Simulation summary

Within r2SCAN+rVV10, orthorhombic Cs3Na2SnP3 [No. 64] (300 K) is found to have a 50% thermal conductivity accumulation frequency at 100 nm grain size of 30 cm⁻¹ and a 90% thermal conductivity accumulation frequency at 100 nm grain size of 137 cm⁻¹.